{"formula": "Ba₂SrS₃", "sg": "Immm, no. 71", "xc": "PET-MAD-S 1.6 (machine-learned potential)", "cell volume V (12 atoms) [Å³]": 375.2, "volume per atom [Å³]": 31.26}
{"formula": "Heusler Rh2CuSn", "sg": "Fm-3m", "xc": "optB88-vdW", "volume of the unit cell (Z = 4) [Å³]": 240.0}
{"formula": "RbTlCaBr₄", "sg": "I4mm, no. 107", "xc": "r²SCAN+rVV10", "unit cell volume (Z = 2) [Å³]": 518.4, "volume per atom [Å³]": 37.03}
{"formula": "Hg2Cu2S3Te", "sg": "Cm", "xc": "PET-OMAD-S (machine-learned potential)", "cell volume V (16 atoms) [Å³]": 359.4, "volume per atom [Å³]": 22.46}
{"formula": "Ag2SiTe2Se", "sg": "Cmc21", "xc": "HSEsol", "volume of the unit cell (24 atoms) [Å³]": 658.1}
{"formula": "MgLa₂GaN", "sg": "P4/mmm, no. 123", "xc": "SevenNet-l3i5 (machine-learned potential)", "unit cell volume (5 atoms) [Å³]": 114.4}
{"formula": "fcc aluminum", "xc": "PBE", "cell volume V [Å³]": 66.05, "number of atoms in the cell": 4, "volume per atom [Å³]": 16.51}
{"formula": "Mg₃Cd₃Zn₆Se₁₁S", "sg": "P31m, no. 157", "xc": "PBEsol", "unit cell volume [Å³]": 586.6, "number of formula units Z": 1}
{"formula": "Sr₄Sb₂O", "sg": "I4mm, no. 107", "xc": "LDA", "remark": "doubtful", "unit cell volume [Å³]": 399.6, "number of formula units Z": 2}
{"formula": "Na₂GaBS₄", "sg": "I-4, no. 82", "xc": "r²SCAN", "cell volume V [Å³]": 314.1, "number of atoms in the cell": 16}
{"formula": "Cs2MnCl4", "sg": "I4/mmm", "xc": "PBEsol", "remark": "not the ground state", "unit cell volume [Å³]": 428.4, "number of formula units Z": 2}
{"formula": "Co₂RuSb₄", "sg": "I4/mmm, no. 139", "xc": "r²SCAN+rVV10", "cell volume V (14 atoms) [Å³]": 263.2}
{"formula": "Zr₂NbSi", "sg": "I-4, no. 82", "xc": "r²SCAN", "unit cell volume [Å³]": 617.6, "number of formula units Z": 8, "volume per atom [Å³]": 19.30}
{"formula": "AgSiF₆", "sg": "P-1, no. 2", "xc": "MACE-MPA-0 (machine-learned potential)", "unit cell volume [Å³]": 109.0, "number of formula units Z": 1}
{"formula": "rock-salt hafnium nitride", "xc": "AM05", "unit cell volume (Z = 4) [Å³]": 90.20}
{"formula": "GaBSb₂", "sg": "R3m, no. 160", "xc": "PBE", "volume of the unit cell (hexagonal axes, 12 atoms) [Å³]": 286.0}
{"formula": "cotunnite-type stannous chloride", "xc": "optB86b-vdW", "unit cell volume [Å³]": 310.4, "number of atoms in the cell": 12}
{"formula": "AgSbTe2", "sg": "C2/m", "xc": "GAM", "volume of the conventional unit cell (Z = 2) [Å³]": 255.3}
{"formula": "Mg2GeSiN4", "sg": "Pc", "xc": "PET-OMAD-S (machine-learned potential)", "volume of the conventional unit cell [Å³]": 179.5, "number of formula units Z": 2}
{"formula": "ZrWGe₂", "sg": "P-6m2, no. 187", "xc": "r²SCAN+rVV10", "volume of the unit cell [Å³]": 73.41, "number of atoms in the cell": 4}
{"formula": "Tl₂ClI", "sg": "P4/mmm, no. 123", "xc": "r²SCAN", "volume of the unit cell [Å³]": 157.5, "number of formula units Z": 1}
{"formula": "HfZr₂Tl₆Ga₃", "sg": "Fmmm, no. 69", "xc": "PET-MAD-S 1.6 (machine-learned potential)", "unit-cell volume [Å³]": 1040, "number of formula units Z": 4, "volume per atom [Å³]": 21.68}
{"formula": "Mg₃Pd₆Ag₂Au", "sg": "C2/m, no. 12", "xc": "r²SCAN", "unit cell volume (Z = 2) [Å³]": 379.7, "volume per atom [Å³]": 15.82}
{"formula": "FeCrWO6", "sg": "P42nm", "xc": "r²SCAN+U", "unit cell volume [Å³]": 190.1, "number of formula units Z": 2, "volume per atom [Å³]": 10.56}